Simulation summary

With r2SCAN, we obtain for monoclinic Ta3Ti2Mg4N9 (No. 12) a minimum plasma energy over polarizations of 2.66 eV, an ωp,mid/ωp,max (principal values) of 0.65, a flat-surface absorptance averaged over the solar spectrum of 54 %, a T_vis (daylight, 200 nm thick film) of 5 %, a plasmonic figure of merit −ε′/ε″ at 555 nm of 0.00 and a 555 nm reflectivity of 12 %.

Calculations on cubic NbMg3N3F (No. 221) with r2SCAN yield a minimum plasma energy over polarizations of 4.66 eV, an ωp,mid/ωp,max (principal values) of 1, a flat-surface absorptance averaged over the solar spectrum of 45 %, a T_vis (daylight, 10 nm thick film) of 93 %, a plasmonic figure of merit −ε′/ε″ at 633 nm of 0.00 and a 633 nm reflectivity of 13 %.

With r2SCAN, we obtain for tetragonal Ti8O5N3F8 (No. 123) a minimum plasma energy over polarizations of 2.55 eV, an ωp,mid/ωp,max (principal values) of 1, a flat-surface absorptance averaged over the solar spectrum of 58 %, a plasmonic figure of merit −ε′/ε″ at 555 nm of 0.00 and a 555 nm reflectivity of 10 %.

Calculations on rhombohedral MnZnCu3S5 (No. 160) (wavelength: 555, thickness: 200) with r2SCAN yield a minimum plasma energy over polarizations of 0.87 eV, an ωp,mid/ωp,max (principal values) of 0.73, an energy width ΔE of the transparent range above the lowest plasmon resonance of 0.48 eV, a 555 nm reflectivity of 4 %, a plasmonic figure of merit −ε′/ε″ at 555 nm of 0.00 and a lightness L* of 34.